Computed values

## TiNb2Ru4Al (R-3m), neutral Ti vacancy, 32-atom cell
GGA-PBEsol results
N(E) within ~0.4 eV of E_F: 0.242 states/eV per atom

## ruthenium diboride (Pmmn)
WC results
N(E) within ~0.4 eV of E_F: 0.253 states/eV per atom

## molybdenum phosphide (P6_3/mmc)
r2SCAN+rVV10 results
N(E) within ~0.4 eV of E_F: 0.398 states/eV per atom

## zirconium molybdenum sulfide ZrMo3S8 (P-6m2), In_Mo (site 2 of 2), 1/9 substitution
rVV10 results
N(E) within ~0.4 eV of E_F: 0.288 states/eV per atom

## intermetallic Co4NiCu3 (R-3m), V_Co (q = 0) (next to 6 Co, 4 Cu and 2 Ni), simulation box of 32 atoms
r²SCAN results
N(E) within ~0.4 eV of E_F: 0.811 states/eV per atom
spin polarization near the Fermi level: -67.24 %
net spin magnetization integrated over the cell: 29.79 μ_B
maximum atom-resolved spin moment: 2.007 μ_B

## vanadium titanium tantalum carbide VTiTaC3 (P3m1), v_Ti (q = 0), simulation box of 24 atoms
GGA-PBEsol results
N(E) within ~0.4 eV of E_F: 0.341 states/eV per atom

## strontium palladium platinum antimonide Sr2PdPtSb2 (Pc)
GGA-PBEsol results
N(E) within ~0.4 eV of E_F: 0.425 states/eV per atom
Hill shear modulus: 26.49 GPa
Young's modulus (Voigt–Reuss–Hill average): 70.61 GPa
ν (Hill average): 0.333
longitudinal wave speed c_L in a polycrystal: 3.725 km s⁻¹
polycrystalline shear wave velocity: 1.866 km s⁻¹

## Pd5Cu5B2 (F-43m), neutral Cu vacancy (14-fold site), 24-atom cell
HSE results
N(E) within ~0.4 eV of E_F: 0.263 states/eV per atom